compound & space group & functional & result \\
\hline
Ga2TeS2 & I4_1md & r2SCAN+rVV10 & centre of gravity of the occupied Te 5p states with respect to the top of the valence band -1.41 eV; sulfur 3p occupation number per atom 4.5; centre of gravity of the occupied S 3p states with respect to the top of the valence band -3.03 eV \\
Sr2MnSnSe5 & Cmc21 & r2SCAN+rVV10 & centre of gravity of the occupied Se 4p states with respect to the top of the valence band -2.06 eV \\
RbNpS2 & P63/mmc & r2SCAN+rVV10 & centre of gravity of the occupied S 3p states with respect to the top of the valence band -3.29 eV \\
Rb3Pb2Br2Cl5 & I4/mmm & r2SCAN+rVV10 & centre of gravity of the occupied Br 4p states with respect to the top of the valence band -1.80 eV; chlorine 3p occupation number per atom 5.6; centre of gravity of the occupied Cl 3p states with respect to the top of the valence band -2.94 eV \\
Fe2SnI8 & C2/m & r2SCAN+U+rVV10 & centre of gravity of the occupied I 5p states with respect to the top of the valence band -1.87 eV \\
BaGa2Te4 & P4/nbm & r2SCAN+rVV10 & centre of gravity of the occupied Te 5s states with respect to the top of the valence band -10.30 eV; tellurium 5p occupation number per atom 4.5; centre of gravity of the occupied Te 5p states with respect to the top of the valence band -1.74 eV \\
NaLaZnTe3 & Cmcm & r2SCAN+rVV10 & centre of gravity of the occupied Te 5s states with respect to the top of the valence band -10.28 eV; tellurium 5p occupation number per atom 4.8; centre of gravity of the occupied Te 5p states with respect to the top of the valence band -1.68 eV \\
TlAg2ICl6 & P1 & r2SCAN+rVV10 & centre of gravity of the occupied I 5p states with respect to the top of the valence band -2.32 eV; chlorine 3p occupation number per atom 5.4; centre of gravity of the occupied Cl 3p states with respect to the top of the valence band -2.62 eV \\
FrCeAgTe3 & P2_1/m & r2SCAN+rVV10 & centre of gravity of the occupied Te 5s states with respect to the top of the valence band -10.53 eV; tellurium 5p occupation number per atom 4.6; centre of gravity of the occupied Te 5p states with respect to the top of the valence band -1.90 eV \\
RbTbTe2 & R-3m & r2SCAN+rVV10 & centre of gravity of the occupied Te 5p states with respect to the top of the valence band -1.68 eV \\
Cs2SrPbBr6 & P4/mmm & r2SCAN+rVV10 & centre of gravity of the occupied Br 4p states with respect to the top of the valence band -2.18 eV \\
KGeVTe3 & P2_1/m & r2SCAN+rVV10 & centre of gravity of the occupied V 3d states with respect to the top of the valence band -1.67 eV; tellurium 5s occupation number per atom 1.8; centre of gravity of the occupied Te 5s states with respect to the top of the valence band -11.24 eV; tellurium 5p occupation number per atom 4.5; centre of gravity of the occupied Te 5p states with respect to the top of the valence band -2.75 eV \\
TlAg2OsCl8 & P-1 & r2SCAN+rVV10 & centre of gravity of the occupied Os 5d states with respect to the top of the valence band -4.22 eV; chlorine 3p occupation number per atom 5.4; centre of gravity of the occupied Cl 3p states with respect to the top of the valence band -3.16 eV \\